DFT results

[optB86b-vdW] Sn2SSe3 [#6]: volume of the unit cell = 152.4 Å³, number of formula units Z = 1
[MACE-MPA-0 (machine-learned potential)] potassium cobalt nickel fluoride K2CoNiF6 [#123]: unit cell volume (Z = 1) = 138.9 Å³
[r2SCAN+U] nickel manganite [#8]: unit cell volume = 299.3 Å³, number of formula units Z = 4, volume per atom = 10.69 Å³
[MACE-MPA-0+D3(BJ) (machine-learned potential)] Li3NO4 [#62]: volume of the conventional unit cell = 293.7 Å³, number of formula units Z = 4, volume per atom = 9.178 Å³
[GFN1-xTB (tight binding)] gallium aluminum phosphide GaAl5P6 [#157]: conventional cell volume = 259.2 Å³, number of formula units Z = 1
[r2SCAN+rVV10] RbICl4 [#140]: unit cell volume (Z = 4) = 759.4 Å³
[r2SCAN+U] FeTi3TaO10 [P42nm]: cell volume (30 atoms) = 321.9 Å³, volume per atom = 10.73 Å³
[r2SCAN meta-GGA] Ba2Pd2Pb [Fdd2]: cell volume (40 atoms) = 1163 Å³, volume per atom = 29.07 Å³
[r2SCAN meta-GGA] CaMgSn2 intermetallic [#123]: conventional cell volume = 101.3 Å³, number of atoms in the cell = 4
[PET-OMat-S (machine-learned potential)] hafnium zirconium nitride HfZr2N3 [#139]: unit cell volume (Z = 2) = 143.8 Å³, volume per atom = 11.98 Å³
[DFT (PBE)] zinc blende ZnS [#216]: cell volume = 161.4 Å³, number of formula units Z = 4
[r2SCAN+rVV10] barium calcium chloride BaCaCl4 [#14]: unit cell volume = 719.8 Å³, number of atoms in the cell = 24